Calculated properties

Within DFT (PBEsol), Be2HgSe4Zn (Cm) (shear strain of +3.6% between the [100] and [010] directions) is found to have a wavenumber of the lowest-lying optical phonon at the Brillouin zone centre (negative if imaginary) of 27.70 cm⁻¹.
Within DFT (PBEsol), rhenium diboride (R-3m) (+1.6% (10-10) biaxial strain, out-of-plane dimension fixed) is found to have a wavenumber of the lowest-lying optical phonon at the Brillouin zone centre (negative if imaginary) of 79.13 cm⁻¹.
In the lab, BiVO4 (phase not stated) shows a refractive index of 2.45 (at 670 nm, mean index). tetragonal scheelite BiVO4 (I41/a) was studied in r2SCAN meta-GGA, where its wavenumber of the lowest-lying optical phonon at the Brillouin zone centre (negative if imaginary) equals 55.45 cm⁻¹, its direction-averaged optical dielectric constant equals 6.457, its direction-averaged n(0) equals 2.541 and its birefringence n_∥ − n_⊥ relative to the optic axis equals -0.200.
Within r2SCAN meta-GGA, ordered In0.375Ga0.625P (R3m) is found to have a wavenumber of the lowest-lying optical phonon at the Brillouin zone centre (negative if imaginary) of 34.43 cm⁻¹, a lattice thermal conductivity at 300 K, averaged over x, y and z of 34.70 W/m·K, a phonon thermal conductivity perpendicular to the c-axis at 300 K of 39.86 W/m·K, a c-axis component of the lattice thermal conductivity tensor at 300 K of 24.36 W/m·K and an orientation-averaged phonon thermal conductivity at 300 K for isotopically pure material of 35.84 W/m·K.